When tetragonal Ba2TiS2Te2 (I4/mmm) (at the lattice parameters of Ba2ZrS2Te2) is calculated with PBEsol+DMFT, the linear specific heat coefficient γ is 2.632 mJ/(mol K²).
We ran PBEsol+DMFT on D022 VAl3 (shear strain of +6.75% between the [100] and [001] directions) and found that its linear specific heat coefficient γ is 2.908 mJ/(mol K²).
We ran PBEsol+DMFT on hexagonal Y3RhAl3Sn2 (P-62m) and found that its linear specific heat coefficient γ is 5.931 mJ/(mol K²).
We ran PBEsol+DMFT on Rh4NiCu (P3m1) (-1.6% uniaxial strain along [0001]) and found that its linear specific heat coefficient γ is 44.892 mJ/(mol K²).
We ran PBEsol+DMFT on orthorhombic NbRuO4 (Cmmm) (at the lattice parameters of NbGeO4) and found that its linear specific heat coefficient γ is 27.930 mJ/(mol K²).
When tetragonal LaV2Si2C (P4/mmm) is calculated with PBEsol+DMFT, the linear specific heat coefficient γ is 11.772 mJ/(mol K²).
When TaFeRh2 (P4/mmm) is calculated with PBEsol+DMFT, the linear specific heat coefficient γ is 32.856 mJ/(mol K²).
When orthorhombic Nb2V3W3 (Cmmm) is calculated with PBEsol+DMFT, the linear specific heat coefficient γ is 27.320 mJ/(mol K²).
When L12 TiPt3 (Pm-3m) (+2% strain along the [111] axis, no transverse cell relaxation) is calculated with PBEsol+DMFT, the linear specific heat coefficient γ is 3.164 mJ/(mol K²).
When tetragonal Sc3Ni2Hg (P4/mmm) is calculated with PBEsol+DMFT, the linear specific heat coefficient γ is 12.708 mJ/(mol K²).
We ran PBEsol+DMFT on tetragonal Pd4Se (P-421c) and found that its linear specific heat coefficient γ is 5.810 mJ/(mol K²).
When Cs2MoBr5I (I4mm) is calculated with PBEsol+DMFT, the linear specific heat coefficient γ is 100.17 mJ/(mol K²).
When tetragonal Ti2Cu3 (P4/nmm) (shear strain of +1.12% between the [100] and [001] directions) is calculated with PBEsol+DMFT, the linear specific heat coefficient γ is 12.340 mJ/(mol K²).
When monoclinic Ni2BiSbAsP (P21) is calculated with PBEsol+DMFT, the linear specific heat coefficient γ is 5.442 mJ/(mol K²).
We ran PBEsol+DMFT on the (010) surface of orthorhombic La5NiTe2 (Pbam) (film 6.3 angstroms in thickness) and found that its linear specific heat coefficient γ is 30.480 mJ/(mol K²).
We ran PBEsol+DMFT on orthorhombic Ti4Fe2As3 (Amm2) and found that its linear specific heat coefficient γ is 55.935 mJ/(mol K²).
When the (110) surface of tetragonal Sc3Ru2Al (P4/mmm) (film 4.6 angstroms in thickness) is calculated with PBEsol+DMFT, the linear specific heat coefficient γ is 9.312 mJ/(mol K²).
We ran PBEsol+DMFT on AlRh (Cmmm) and found that its linear specific heat coefficient γ is 1.194 mJ/(mol K²).
When rhombohedral Ni3Cu (R-3m) is calculated with PBEsol+DMFT, the linear specific heat coefficient γ is 69.00 mJ/(mol K²).
When TiIrSi (Pnma) (-1% uniaxial strain along [001]) is calculated with PBEsol+DMFT, the linear specific heat coefficient γ is 6.696 mJ/(mol K²).
We ran PBEsol+DMFT on cubic Ni3Ag (Pm-3m) (at the lattice parameters of Ni3In) and found that its linear specific heat coefficient γ is 79.52 mJ/(mol K²).
When cubic RuGe (Pm-3m) is calculated with PBEsol+DMFT, the linear specific heat coefficient γ is 0.964 mJ/(mol K²).
We ran PBEsol+DMFT on CaPdAgSi2 (I-4m2) and found that its linear specific heat coefficient γ is 4.880 mJ/(mol K²).
When Fe5CoNi (R3m) is calculated with PBEsol+DMFT, the linear specific heat coefficient γ is 58.170 mJ/(mol K²).